According to DFT-HSE06, a (1 0 0)-oriented surface of copper indium sulfide (CuInS$_2$) (space group Pnma, No. 62) (12.8-Å-thick slab) has an average nearest-neighbor distance of 2.283 Å, a slab thickness between the outermost nuclei of 12.23 Å and a minimum distance between any two atoms of 2.155 Å.
At the DFT-r2SCAN level, ordered ScNbFeSi$_{0.5}$Ge$_{1.5}$ (space group Cm, No. 8) (+1.5% biaxial (100) strain at constant perpendicular cell length) shows an average nearest-neighbor distance of 2.465 Å, a shortest bond length from Si to its first coordination sphere of 2.246 Å and a maximum first-shell Si–neighbour separation r$_{max}$ of 2.790 Å.
According to DFT-r2SCAN, a (0 1 0)-oriented surface of CoCu$_2$Al (space group C2/m, No. 12) (4.0-Å-thick slab) has an average nearest-neighbor distance of 2.420 Å, a slab thickness between the outermost nuclei of 2.804 Å and a minimum distance between any two atoms of 2.373 Å.
At the DFT-r2SCAN level, PdPtGe (space group P4/nmm, No. 129) (in the unit cell of PdNiGe) shows an average nearest-neighbor distance of 2.341 Å and a ⟨d⟩ from the Pt site to its 8 NNs of 2.504 Å.
At the DFT-PBEsol level, a thin (10-11)-oriented layer of magnesium diboride (MgB$_2$) (~11 Å thick, outermost Mg replaced by Sc) shows an average nearest-neighbor distance of 1.950 Å, a z$_{max}$ − z$_{min}$ of the atomic positions of 8.757 Å and a substituent–host NN distance in the slab of 2.439 Å.
At the DFT-HSE06 level, Be$_2$Zn$_3$Se$_4$Te (space group R3m, No. 160) (-3% biaxial (11-20) strain at constant perpendicular cell length) shows an average nearest-neighbor distance of 2.325 Å, a shortest bond length from Be to its first coordination sphere of 2.169 Å and a maximum first-shell Be–neighbour separation r$_{max}$ of 2.388 Å.
At the DFT-r2SCAN level, HfZrTa2NbC5 (space group Imm2) (+3% biaxial strain in the (001) plane, other dimensions held) shows an average nearest-neighbor distance of 2.288 Å, a shortest bond length from Ta to its first coordination sphere of 2.266 Å and a maximum first-shell Ta–neighbour separation r$_{max}$ of 2.340 Å.
At the DFT-r2SCAN level, a (10-10)-oriented surface of Mg$_4$Pd$_2$Ag$_3$ (space group P-3m1, No. 164) (7.8-Å-thick slab) shows an average nearest-neighbor distance of 2.695 Å, a slab thickness between the outermost nuclei of 6.526 Å and a minimum distance between any two atoms of 2.571 Å.
At the DFT-HSE06 level, ordered Ga$_{0.25}$Sc$_{0.25}$In$_{0.5}$N (space group Cm, No. 8) (+2% biaxial (100) strain at constant perpendicular cell length) shows an average nearest-neighbor distance of 2.210 Å, a shortest bond length from N to its first coordination sphere of 2.145 Å and a maximum first-shell N–neighbour separation r$_{max}$ of 2.468 Å.
According to r2SCAN+D3(BJ), ZrSe$_5$ (space group Cmcm, No. 63) (-2.4% strain along [001], no Poisson relaxation) has an average nearest-neighbor distance of 2.542 Å, a shortest bond length from Zr to its first coordination sphere of 2.726 Å and a maximum first-shell Zr–neighbour separation r$_{max}$ of 2.745 Å.
At the DFT-r2SCAN level, ZrSi2Ge (space group I4/mmm) (on the lattice of ZrGa2Ge) shows an average nearest-neighbor distance of 2.734 Å and a ⟨d⟩ from the Si site to its 12 NNs of 2.924 Å.
According to DFT-r2SCAN, a (10-10)-oriented surface of Mg$_3$Rh$_2$NiIn$_3$ (space group P-62m, No. 189) (13.1-Å-thick slab) has an average nearest-neighbor distance of 2.679 Å, a slab thickness between the outermost nuclei of 11.58 Å and a minimum distance between any two atoms of 2.634 Å.
According to DFT-HSE06, the (100) surface of MgSbSe2Br (space group C2/m) (13.0 Å film) has an average nearest-neighbor distance of 2.608 Å, a slab thickness between the outermost nuclei of 11.51 Å and a minimum distance between any two atoms of 2.510 Å.
According to DFT-r2SCAN, TiWCrC$_3$ (space group P3m1, No. 156) (in the unit cell of TiWTaC$_3$) has an average nearest-neighbor distance of 2.171 Å and a ⟨d⟩ from the Cr site to its 6 NNs of 2.177 Å.
According to DFT-PBEsol, a (0 1 0)-oriented surface of CoNiTe$_4$ (space group C2/m, No. 12) (3.8-Å-thick slab) has an average nearest-neighbor distance of 2.411 Å, a slab thickness between the outermost nuclei of 1.959 Å and a minimum distance between any two atoms of 2.402 Å.